Calculated properties

| Formula | Space group | Theory | Remark | Result |
|---|---|---|---|---|
| A15 niobium-tin | Pm3̄n, #223 | rVV10 | - | magnetic moment 0.00 μB per formula unit |
| MnTiF6 | Fm-3m | TASK | other calculations of this phase find no net moment | net moment per formula unit 5.00 μB |
| monoclinic yttrium(III) selenide (Y₂Se₃) | C2/m, #12 | r2SCAN+rVV10 | - | total magnetic moment per formula unit 0.00 μB |
| rhombohedral KB₄O₆ | R3̄, #148 | r2SCAN | - | total magnetic moment 0.00 μB per formula unit |
| tetragonal Ca₂Fe₂OS₂F₂ | I4/mmm, #139 | rSCAN | another spin order may be lower | total magnetic moment 7.96 μB/formula unit |
| rhombohedral BiFeB₂O₆ | R3̄, #148 | HSE06 | not the ground state | total spin moment 5.0 μB per formula unit |
| tetragonal Ra₂OsO₅ (radium osmium oxide) | P4/mmm, #123 | r2SCAN | - | magnetic moment per formula unit 0.00 μB |
| tetragonal NiCoGe (nickel cobalt germanide) | I4mm, #107 | PBEsol | doubtful | total spin moment 0.32 μB per formula unit |
| Rb3Tl4Br7 | Cmmm | r2SCAN+rVV10 | - | net moment 0.00 μB/formula unit |
| tetragonal W₂₃Re₃GeAs | P4mm, #99 | r2SCAN | - | magnetic moment 0.00 μB per formula unit |
| tetragonal SrMnRuP₂ (strontium manganese ruthenium phosphide) | I4̄m2, #119 | r2SCAN | - | magnetic moment 0.00 μB/formula unit |
| rhombohedral K₆CdP₂Te | R3̄m, #166 | r2SCAN | - | total spin moment 0.00 μB per formula unit |